Crystal & Symmetry & Case & Theory & Result \\
\hline
Pt8NiPd & P4/m & +1.6% biaxial strain in the (001) plane & CHGNet 0.3.0 (machine-learned potential) & lowest optical phonon at the zone centre (negative if imaginary) 53.13 cm⁻¹ \\
GeIrSe & P21/c & - & r2SCAN meta-GGA & gap slope with pressure 5.8 meV/GPa; theoretical gap slope with log volume -0.84 eV; theoretical least direct gap slope with log volume -2.48 eV; hydrostatic bulk modulus 144 GPa \\